DFT results

Calculations on Li₃NbS₄ [#217] with r²SCAN+rVV10 yield a bulk elastic modulus of 48 GPa.

With r²SCAN, we obtain for Sr3Pd20Ge6 [Fm-3m] a perceptual lightness L* of 75, a CIELAB a* (+ red, − green) of 7, a CIELAB b* (+ yellow, − blue) of 2 and a chroma in the CIE L*a*b* colour space of 7.

Calculations on a pair made of a Ge atom occupying a Ga lattice site and a Be atom occupying a Ga lattice site in monoclinic Ga₂O₃ with HSE06 yield a donor level (0/+) above Ev of 0.84 eV and a donor level (0/+) below Ec of 3.34 eV.

Calculations on Ca₇CrZr₄O₁₆ [#8] with r²SCAN yield a volume per atom of 13.1 Å3/atom.

Calculations on C20H12N2O4Pb [P-1] with r²SCAN+rVV10 yield a principal component of the electric field gradient at the lead site of -15.4 ×10²¹ V/m² and a ηQ(Pb) of 0.98.

With r²SCAN, we obtain for Pt₂In [#194] (at 15 GPa) a volume per atom of 15.8 Å3/atom.

With HSE06, we obtain for Li₅TaO₅ [#15] a theoretical VBM–CBM gap of 5.50 eV.

With r²SCAN+rVV10, we obtain for monolayer InSe on a graphite electrode an unrelaxed work of adhesion of 0.272 J/m^2, a sheet-to-surface distance of 3.45 angstrom, a WF of the contact of 4.23 eV and a change in E_vac after adding the 2D layer of 0.230 eV.

Calculations on a self-trapped electron in CsNO2 [P3121] with r²SCAN yield an E_trap of 1.29 eV, a depth of the level below the bottom of the conduction band of 2.69 eV, a strain energy of the distorted lattice of 1.40 eV and a hopping energy barrier E_hop of 0.41 eV.

With LDA+SOC, we obtain for UReB3 [P63/mmc] an electronic DOS in a window of about ±0.2 eV centered on the Fermi energy of 0.792 states/eV per atom.

With HSE06, we obtain for La₄N₂Se₃ [#15] a lowest ω_opt(Γ) (< 0 if imaginary) of 68.37 cm⁻¹.

With r²SCAN, we obtain for In₂TeO₆ [#150] an E_hull of 0.0 meV atom⁻¹, an E_coh of 4.26 eV per atom, a density of 6.76 g cm⁻³ and a spin-orbit-corrected formation energy per atom of -1.572 eV per atom.